compound  symmetry  system  theory  remark  result  experimental value
Cu₄NiSi₂S₇(1̄11) surface  P1, #1  terminated by Cu over S and SiS, from the bulk band edges  DFT-HSE06  -  surface ionization potential 6.0 eV  -
Zr₄MoCo  I422, #97  on the lattice of Zr4FeCo  DFT-r2SCAN  -  optical reflectivity at a wavelength of 589 nm 62.33 %; real part of the complex refractive index at 589 nm 3.578; imaginary part of the refractive index at 589 nm 4.128; real part of the complex refractive index at 193 nm 1.317; imaginary part of the refractive index at 193 nm 2.531  -
SnS2 on WTeSe  -  -  r²SCAN+rVV10  -  interlayer adhesion energy 14.9 meV/Å^2; interfacial distance 3.47 angstrom; interface dipole barrier 0.0214 eV  -
InGa₄N₅  Cm, #8  -  DFT (LDA)  -  calculated band gap 1.2 eV  In0.20Ga0.80N (alloy, P63mc): band gap = 2.4 eV (film, 298 K, n-type, corrected for Fermi energy using interpolated electron mass, resonant Raman scattering)
Mg₂ZnNpO₆  R3, #146  -  r²SCAN+U  -  absolute difference between majority- and minority-spin VBM energies 0.12 eV; opposite-spin conduction band edge above the CBM 0.24 eV  -
LaEuCuO₄  I4mm, #107  -  r²SCAN+U  -  main component V_zz of the EFG tensor at La -3.58 ×10²¹ V/m²; η of the EFG at La 0.01; absolute value of eQV_zz/h at the lanthanum nucleus 17.9 MHz; highest La NQR frequency 3.83 MHz; main component V_zz of the EFG tensor at Cu -5.73 ×10²¹ V/m²; η of the EFG at Cu 0.00  -
AgRhTeO₆  P3̄1c, #163  -  DFT-HSE06  -  calculated band gap 0.4 eV  -
Ti₃O(PO₄)₃  P2₁/m, #11  -  r²SCAN+U  -  E above hull 33 meV per atom; D_calc 2.97 g/cc  -
GdMgFe₂O₆  P1, #1  -  r²SCAN+U  -  effective mass of electrons 1.20 m_0  -
Co₂NiAl  P4/mmm, #123  -  DFT-HSE06  -  wavenumber of the lowest-lying optical phonon at the Brillouin zone centre (negative if imaginary) 175.1 cm⁻¹  -
Ir4PtAl5  P4/mmm  -  DFT-r2SCAN  -  shear modulus G 108 GPa; tensile modulus 281 GPa; Poisson's ratio σ 0.30; D_calc 13.4 g/cc; bulk modulus under hydrostatic loading 238 GPa; universal elastic anisotropy index 0.74  -
K₂Pt(CN)₄I₂  P2₁/c, #14  -  DFT-HSE06  -  calculated lowest direct bandgap 2.30 eV; calculated E_g^SOC 2.22 eV; calculated direct gap E_g,dir with spin-orbit coupling included 2.22 eV  -
Sc₈P₃Se₄  C2/m, #12  -  DFT-r2SCAN  -  shortest Sc–P distance 2.57 angstrom; shortest Sc–Se distance 2.67 angstrom  -
CoGaGe  F-43m  -  DFT-r2SCAN  -  electronic density of states at the Fermi level N(E_F) 0.61 per eV per atom  -
wurtzite BeS  P63mc  -0.75% biaxial strain in the (11-20) plane  HSE06+BSE  -  E_b^exc of the direct-exciton ground state 0.371 eV; n at 589 nm including e–h interaction 2.492  -
Sr₂AgZn₄Ga₃  C222, #21  Pb_Ga (5-fold site), 1 in 9  DFT-HSE06  -  DOS near E_F (about ±0.4 eV) 0.360 states/eV per atom  -
Cs₂GeBr₂Cl₄  I4/mmm, #139  -  r²SCAN+rVV10  -  electron effective mass for density of states calculations 0.53 m_0; effective density of states at the conduction band edge at 300 K 9.6e+18 cm⁻³; energy separation between the two lowest conduction bands 4.36 eV; effective mass (holes) 1.9 m_0; m*_DOS,h 4.6 m_0; N_v at 300 K 2.4e+20 cm⁻³  -
non-crystalline Y₁₉Zr₁₀.₈Lu₄.₅Ti₃O₆₂.₈  -  -  r²SCAN+rVV10  a learned potential made the glass  average Born effective charge of Lu 3.67 e; average Born effective charge of O -2.47 e; average Born effective charge of Ti 4.47 e; average Born effective charge of Y 3.83 e; average Born effective charge of Zr 4.91 e  -
CoSn₂₃Ge₈Te₃₂  Cm, #8  -  r²SCAN+rVV10  -  average volume per atom 31 A^3/atom  -
InAlN2  I-42d  -  DFT-r2SCAN  -  square root of the per-axis mean-square displacement (MSD) of In at 298 K 0.065 angstrom; square root of the per-axis mean-square displacement (MSD) of Al at 298 K 0.060 angstrom; square root of the per-axis mean-square displacement (MSD) of N at 298 K 0.066 angstrom  -
MgWO4  Pbcn  -  DFT-r2SCAN  -  square root of the per-axis mean-square displacement (MSD) of Mg at 298 K 0.079 angstrom; square root of the per-axis mean-square displacement (MSD) of W at 298 K 0.057 angstrom; square root of the per-axis mean-square displacement (MSD) of O at 298 K 0.078 angstrom  -
HgNiO₂  R3̄m, #166  -  r²SCAN+U  -  magnetic moment per atom 0.0 Bohr magnetons per atom  -
Sc₄N₂Se₃  C2/m, #12  -  DFT-r2SCAN  -  r2SCAN gap without SOC 1.67 eV  -
Fe₃GaGe₂  P6/mmm, #191  -  DFT-r2SCAN  -  plasma frequency 2.55 eV; RMS Fermi velocity 3.46 ×10⁵ m/s; interconnect figure of merit ρλ 30.1 ×10⁻¹⁶ Ω m²; ω_p,min 2.25 eV; largest principal value of ω_p 3.07 eV; product of resistivity and electron mean free path along the most favourable axis 27.2 ×10⁻¹⁶ Ω m²  -
Mg₇In  P6̄m2, #187  -  DFT-PBEsol  -  ρ(300 K) 8 μΩ-cm  -
F-doped hcp-Co at 550 K  -  -  DFT-r2SCAN  -  ΔG_seg at grain boundaries -0.694 eV; strongest segregation energy -0.836 eV; misfit volume ΔV 2.998 Å^3  -
Ba2LaRuO6  R-3  Ti substituting for Ba, 1 in 8  PBEsol+DMFT  not the ground state  largest paramagnetic-state d-shell local moment at long times 2.477 μB; max. d-shell μ_inst 2.768 μB  -
LaHgO₆I  P312, #149  -  DFT-PBEsol  -  heat of formation -1.3 eV per atom  -
MgCd₄S₅  R3m, #160  Hᵢ  DD-RSH-CAM  -  trap level E_t − E_v (+/-) 2.49 eV; trap depth E_c − E_t (+/-) 0.57 eV  -
Gd₂Au₅Al₁₀Si₂  I4/mmm, #139  -  DFT-r2SCAN  -  Gd 5d PDOS at E_F (states/eV/Gd atom) 0.52; Gd 4f PDOS at E_F (states/eV/Gd atom) 0.069; Au 5d PDOS at E_F (states/eV/Au atom) 0.040; Al 3p PDOS at E_F (states/eV/Al atom) 0.19; Si 3p PDOS at E_F (states/eV/Si atom) 0.16  -
CsYO₂  P6₃/mmc, #194  -  DFT-r2SCAN  -  electron effective mass for density of states calculations 1.2 m_0; effective density of states at the conduction band edge at 300 K 3.3e+19 cm⁻³; energy separation between the two lowest conduction bands 0.33 eV; effective mass (holes) 1.9 m_0; m*_DOS,h 2.1 m_0; N_v at 300 K 7.6e+19 cm⁻³  -
Ag₂CdSiTe₂Se₂  C2, #5  Hᵢ  r²SCAN+rVV10, against HSE06's band edges  -  energy separation between the deepest defect level and the nearest band edge 0.66 eV; depth of the donor charge transition level from the CBM 0.66 eV; acceptor ionization energy ΔE_A from the valence band edge 0.67 eV; formation energy of H_i⁺ at the VBM 0.96 eV  -